We ran r²SCAN on Zn$_{5}$Ni$_{3}$ (#139) and found that its cell volume V is 193.6 Å³, its number of formula units Z is 2 and its volume per atom is 12.10 Å³.
When NbLa$_{3}$O$_{7}$ (#63) is calculated with PBEsol, the cell volume V is 642.4 Å³, the number of formula units Z is 4 and the volume per atom is 14.60 Å³.
We ran MACE-MPA-0 (machine-learned potential) on BaSrZr2O6 (Amm2) and found that its cell volume V (20 atoms) is 300.5 Å³.
We ran HSE06 on Ir2CdGa (P4/mmm) and found that its cell volume V is 60.39 Å³ and its number of atoms in the cell is 4.
When YMg$_{2}$Ge$_{2}$ (#139) is calculated with PBEsol, the cell volume V (Z = 2) is 205.7 Å³.
When TlFrBr$_{2}$ (#166) is calculated with mBEEF, the cell volume V (hexagonal axes, Z = 3) is 548.0 Å³.
We ran r²SCAN on RuHfSr$_{2}$O$_{6}$ (#12) and found that its cell volume V (Z = 2) is 257.3 Å³.
We ran HSEsol on Ga$_{3}$Zr$_{5}$HfN$_{3}$ (#8) and found that its cell volume V (24 atoms) is 374.5 Å³.
We ran r2SCAN+U on CrMnCuO$_{4}$ (#91) and found that its cell volume V is 287.8 Å³ and its number of atoms in the cell is 28.
We ran r²SCAN on WNa$_{4}$Se$_{4}$S (#2) and found that its cell volume V is 560.8 Å³ and its number of atoms in the cell is 20.
When RuZrSr$_{2}$O$_{6}$ (#87) is calculated with MACE-MPA-0 (machine-learned potential), the cell volume V is 269.6 Å³, the number of formula units Z is 2 and the volume per atom is 13.48 Å³.
When Li$_{2}$B$_{2}$SeS$_{3}$ (#5) is calculated with PBEsol, the cell volume V is 242.4 Å³ and the number of formula units Z is 2.
When Sr3BeO4 (R-3c) is calculated with r2SCAN+rVV10, the cell volume V (hexagonal axes, 48 atoms) is 690.2 Å³ and the volume per atom is 14.38 Å³.
We ran PBE on Ba$_{2}$Sb$_{2}$As (#69) and found that its cell volume V (40 atoms) is 1392 Å³.
We ran r²SCAN on ordered TaAs$_{0.5}$P$_{0.5}$ (#160) and found that its cell volume V (hexagonal axes, 12 atoms) is 201.0 Å³.
When PbZrBa$_{2}$O$_{6}$ (#225) is calculated with revTPSS, the cell volume V (Z = 4) is 619.5 Å³ and the volume per atom is 15.49 Å³.
We ran PET-OMat-S (machine-learned potential) on Au$_{3}$W (#59) and found that its cell volume V (Z = 2) is 138.5 Å³.
We ran PBEsol on Al$_{2}$CrB$_{2}$ (#44) and found that its cell volume V is 114.2 Å³ and its number of atoms in the cell is 10.
We ran r²SCAN on RhNi$_{7}$V$_{8}$ (#44) and found that its cell volume V is 384.2 Å³ and its number of formula units Z is 2.
When Ni$_{2}$YGeP (#107) is calculated with HSE06, the cell volume V is 148.0 Å³, the number of atoms in the cell is 10 and the volume per atom is 14.80 Å³.
When Pb3Hg2Se5 (C2/m) is calculated with PBEsol, the cell volume V (Z = 2) is 522.4 Å³.
When TaMoS (P4/nmm) is calculated with r2SCAN+rVV10, the cell volume V is 99.06 Å³ and the number of atoms in the cell is 6.
We ran LDA on W$_{2}$Nb$_{4}$SiGe$_{3}$ (#38) and found that its cell volume V is 311.7 Å³, its number of formula units Z is 2 and its volume per atom is 15.58 Å³.
We ran r2SCAN+rVV10 on Pb2La4I3 (P-3m1) and found that its cell volume V is 344.5 Å³, its number of formula units Z is 1 and its volume per atom is 38.28 Å³.
We ran HSE06 on TaSi (#63) and found that its cell volume V is 120.7 Å³ and its number of atoms in the cell is 8.
We ran EAM (force field) on TaTi (#187) and found that its cell volume V is 35.41 Å³ and its number of formula units Z is 1.
We ran r²SCAN on Li$_{6}$NI$_{2}$Cl (#225) and found that its cell volume V is 744.4 Å³, its number of formula units Z is 4 and its volume per atom is 18.61 Å³.
We ran r²SCAN on SrW2Si2C (P4/mmm) and found that its cell volume V is 99.14 Å³, its number of atoms in the cell is 6 and its volume per atom is 16.52 Å³.
We ran r²SCAN on Na2MgC4 (I-42d) and found that its cell volume V is 577.4 Å³ and its number of atoms in the cell is 28.
We ran r2SCAN+rVV10 on Hg4Si3GeTe4 (P3m1) and found that its cell volume V (12 atoms) is 305.4 Å³.
When AlInPSb (#160) is calculated with r²SCAN, the cell volume V (hexagonal axes) is 327.7 Å³ and the number of formula units Z is 3.
We ran MS0 on Au3Ag (P63/mmc) and found that its cell volume V (8 atoms) is 134.4 Å³ and its volume per atom is 16.80 Å³.